We ran DFT (r2SCAN) on silver indium chloride (Ag5In2Cl12) (C2/m, #12) and found that its calculated density is 4.25 g cm⁻³, its energy above the convex hull of competing phases is 26 meV per atom, its cohesive energy is 2.76 eV/atom and its D(E_F) is 0.09 per eV per atom.

When In6S2Te7 (C2/m, #12) is calculated with DFT (r2SCAN), the calculated density is 5.947 g cm⁻³, the mean nearest-neighbor separation is 2.773 Å, the lattice constant a is 20.41 Å, the b lattice parameter is 4.162 Å, the c-axis length is 14.04 Å and the β (conventional cell) is 129.6 °.

We ran DFT (r2SCAN) on NiCu3 (Cmmm) and found that its calculated density is 9.24 g cm⁻³.

When chromium nickel silicide (CrNiSi2) (R3, #146) is calculated with DFT (r2SCAN), the calculated density is 5.95 g cm⁻³, the energy above the convex hull of competing phases is 92 meV per atom, the cohesive energy is 4.66 eV/atom and the D(E_F) is 0.40 per eV per atom.